DFT results

We ran r2SCAN meta-GGA on W2RuCu (#139) and found that its lowest optical phonon at the zone centre (negative if imaginary) is 35.91 cm⁻¹.

In the lab, ZnTe (F-43m) at ambient pressure shows a thermal conductivity of 0.18 W/(cm K) (300 K, lattice part). In the lab, ZnTe (cubic, F-43m) at ambient pressure shows a thermal conductivity of 0.18 W/(cm K) (300 K). We ran GGA-PBEsol on hexagonal zinc telluride (#186) (at a pressure of 1.5 GPa) and found that its lowest optical phonon at the zone centre (negative if imaginary) is 36.88 cm⁻¹, its mean lattice thermal conductivity at 300 K is 16.97 W/(m K), its lattice thermal conductivity across the c axis at 300 K is 16.89 W/(m K) and its mean lattice thermal conductivity at 300 K with a single isotope of each element is 17.73 W/(m K).

When Hf2TiSi3 (#164) is calculated with GGA-PBEsol, the lowest optical phonon at the zone centre (negative if imaginary) is 112.1 cm⁻¹, the resistivity from phonons at 300 K (in the basal plane) is 23.54 μΩ cm, the resistivity from phonons at 300 K (along c) is 16.36 μΩ cm, the electron-phonon coupling constant λ is 0.129 and the electrons' mean free path at 300 K is 25.25 nm.

When Ru7Pt (#229) is calculated with PET-OMat-S (machine-learned potential), the lowest optical phonon at the zone centre (negative if imaginary) is -237.2 cm⁻¹.

In the lab, unstrained LaSi2 (I41/amd) shows a resistivity of 274 μΩ cm (298 K). In the lab, unstrained LaSi2 (tetragonal, ThSi2 type, I41/amd) shows a resistivity of 273 μΩ cm. We ran GGA-PBEsol on alpha-ThSi2-type lanthanum disilicide (#141) (constrained to the SrSi2 lattice) and found that its lowest optical phonon at the zone centre (negative if imaginary) is 101.8 cm⁻¹, its resistivity from phonons at 300 K (in the basal plane) is 23.61 μΩ cm, its resistivity from phonons at 300 K (along c) is 25.45 μΩ cm, its electron-phonon coupling constant λ is 0.538 and its electrons' mean free path at 300 K is 6.356 nm.

We ran PET-OMat-S (machine-learned potential) on InBN2 (P-4m2) and found that its lowest optical phonon at the zone centre (negative if imaginary) is 239.9 cm⁻¹.

When GaBP2 (P3m1) is calculated with GGA-PBEsol, the lowest optical phonon at the zone centre (negative if imaginary) is 114.5 cm⁻¹.

We ran MACE-MPA-0+D3(BJ) (machine-learned potential) on ScInN2 (R3m) and found that its lowest optical phonon at the zone centre (negative if imaginary) is 97.66 cm⁻¹.

We ran GGA-PBEsol on TiRhCuAl (#99) and found that its lowest optical phonon at the zone centre (negative if imaginary) is 130.3 cm⁻¹.

We ran PET-OMat-S (machine-learned potential) on GaB2As2Sb (#119) and found that its lowest optical phonon at the zone centre (negative if imaginary) is 92.54 cm⁻¹, its mean lattice thermal conductivity at 300 K is 48.14 W/(m K), its lattice thermal conductivity across the c axis at 300 K is 55.78 W/(m K), its lattice thermal conductivity along the c axis at 300 K is 32.85 W/(m K) and its mean lattice thermal conductivity at 300 K with a single isotope of each element is 50.60 W/(m K).

We ran GGA-PBEsol on LaLiGe (P63mc) and found that its lowest optical phonon at the zone centre (negative if imaginary) is 75.87 cm⁻¹.

We ran SevenNet-l3i5 (machine-learned potential) on hcp elemental magnesium (#194) (+0.5% (0001) biaxial strain) and found that its lowest optical phonon at the zone centre (negative if imaginary) is 111.3 cm⁻¹.